Q: What does r2SCAN+rVV10 shifted to the HSE06 gap give for monoclinic Na₂TbDyTe₄ (P2/m, #10)?
A: The refractive index at long wavelengths is 2.63, the electronic permittivity is 6.92, the refractive index at 589 nm is 2.98, the birefringence at long wavelengths is 0.177, the birefringence at 589 nm is 0.327 and the onset of direct absorption at 1 per μm is 2.83 eV.

Q: What does r2SCAN+rVV10 shifted to the HSE06 gap give for monoclinic Rb₂MnNp₂S₆ (C2/m, #12)?
A: The refractive index at long wavelengths is 2.24, the electronic permittivity is 5.03, the refractive index at 589 nm is 2.52, the birefringence at long wavelengths is 0.280, the birefringence at 589 nm is 0.635 and the onset of direct absorption at 1 per μm is 2.21 eV.